DFT results

## CoNiAgAl3 in I4/mmm
PBEsol results
unit cell volume: 311.0 Å³
number of atoms in the cell: 24

## GaSbPo2 in R-3m
r²SCAN+D4 results
conventional cell volume (hexagonal axes, Z = 3): 373.7 Å³

## 1,4-dichlorobenzene (C6H4Cl2) in P21/c
r²SCAN+rVV10 results
unit cell volume (24 atoms): 292.8 Å³

## RuCo2Ni2Al5 in P4mm
PBEsol results
volume of the unit cell (10 atoms): 118.8 Å³

## Lu in P63/mmc
SevenNet-0 (machine-learned potential) results
unit-cell volume (2 atoms): 59.08 Å³

## CdHgTe2 in R3m
PBE results
volume of the unit cell (hexagonal axes): 444.2 Å³
number of formula units Z: 3

## YRe2GeC in Cmcm
PW91 results
volume of the unit cell: 327.5 Å³
number of formula units Z: 4
volume per atom: 16.38 Å³

## SrSiO3 in Pna21
r2SCAN results
unit cell volume: 284.4 Å³
number of atoms in the cell: 20